formula	space group	theory	remark	result
BiCdO2F	P21/m	r²SCAN	-	volume of the unit cell 163.1 Å³; number of atoms in the cell 10; volume per atom 16.31 Å³
VSiC2	P3m1	PET-OMat-S (machine-learned potential)	-	unit-cell volume 88.58 Å³; number of atoms in the cell 8
Bi2Au2AgNa3	C2/m	r2SCAN+rVV10	-	unit cell volume 405.3 Å³; number of formula units Z 2; volume per atom 25.33 Å³
1T-Sc2CCl2	P-3m1	r2SCAN+rVV10	-	cell volume V 90.15 Å³; number of atoms in the cell 5
Ga3CdCa	I-4m2	HSE	-	conventional cell volume 213.2 Å³; number of atoms in the cell 10
Sn2S2SeTe	Pm	r2SCAN+D3(BJ)	-	unit cell volume 157.3 Å³; number of formula units Z 1
NiPtO2	R-3m	GGA-PBEsol	not the ground state	unit-cell volume (hexagonal axes) 125.4 Å³; number of atoms in the cell 12
GaInSe3	I4/mcm	r²SCAN	-	unit cell volume 477.9 Å³; number of atoms in the cell 20
ZrSSe	C2/m	optB88-vdW	-	unit cell volume 293.9 Å³; number of atoms in the cell 12
PtRb2H6	Fm-3m	HSE	-	unit-cell volume 625.3 Å³; number of atoms in the cell 36; volume per atom 17.37 Å³
K2C6Te	P-3m1	r2SCAN+rVV10	-	unit-cell volume 160.5 Å³; number of atoms in the cell 9
wurtzite-derived orthorhombic zinc tin nitride	Pna2_1	r²SCAN	-	volume of the unit cell 216.2 Å³; number of atoms in the cell 16
SnZnCa2	P4/mmm	HSE	-	unit cell volume 108.3 Å³; number of atoms in the cell 4; volume per atom 27.06 Å³
In2S5	C2/m	r2SCAN+rVV10	-	volume of the conventional unit cell (Z = 2) 322.7 Å³
Zn2HgMg2Se5	R3m	HSE	-	cell volume V (hexagonal axes) 769.5 Å³; number of formula units Z 3
Ba5As2	C2/c	r2SCAN+rVV10	-	cell volume 1175 Å³; number of formula units Z 4
Zn4Ag4Sr3	Immm	r²SCAN	-	unit cell volume 528.9 Å³; number of atoms in the cell 22
Cs6Ba2Pd	P-3m1	r2SCAN+rVV10	-	cell volume V 741.3 Å³; number of atoms in the cell 9
Bi3In4PS4	Cm	GGA-PBEsol	-	unit cell volume (24 atoms) 655.1 Å³
GeInSbSe4	I-4m2	GGA-PBEsol	-	unit-cell volume (14 atoms) 347.3 Å³
Bi2SnS5	Pnma	r2SCAN+rVV10	-	unit-cell volume (Z = 4) 785.0 Å³; volume per atom 24.53 Å³
In2NiMg2	Ibam	r²SCAN	-	conventional cell volume (20 atoms) 405.8 Å³
AuRhV2	P4/mmm	r²SCAN	-	volume of the unit cell (4 atoms) 57.80 Å³
GaInAsSb	P4mm	SevenNet-0 (machine-learned potential)	-	volume of the unit cell (4 atoms) 107.7 Å³